First-principles data

Task: estimate the DFT-r2SCAN result for rhombohedral FeNi (space group R-3m).
Answer: density 8.48 g/cm³, energy above competing phases 107 meV/atom, cohesive energy 4.66 eV/atom and states at Fermi level 0.92 per eV per atom
In the lab, FeNi (tetrataenite, P4/mmm) shows a density of 8.275 g/cm³ (calculated from cell).

Q: What does r2SCAN+rVV10 give for cubic La4AlCl3 (space group Pm-3m)?
A: The formation energy is -1.56 eV per atom.

Task: estimate the DFT (LDA) result for the (111) surface of PbF2 (space group Fm-3m) (13.6 Å film).
Answer: surface ionization energy 6.89 eV

Task: estimate the DFT-r2SCAN result for tetragonal CaZrAsN (space group P4/nmm).
Answer: volume 19.1 Å³ per atom

Task: estimate the r2SCAN+rVV10 result for Ca3SnN (space group Pm-3m).
Answer: largest atomic moment 0.20 μB, magnetisation 0.04 T, size of the spin polarisation at Fermi level 34 % and lead of parallel spins over the best other order 7 meV per magnetic atom

Task: estimate the r2SCAN+rVV10 result for PdBrCl (space group P-1).
Answer: energy above competing phases 38 meV/atom

Q: What does DFT-PBE give for the (10-10) surface of Ti2NCl (space group P-3m1) (10.5 Å film)?
A: The work function is 3.73 eV.

Task: estimate the DFT-r2SCAN result for trigonal Ti3VAlSiC2 (space group P3m1).
Answer: density 4.44 g/cm³, cohesive energy 6.05 eV/atom and states at Fermi level 0.33 per eV per atom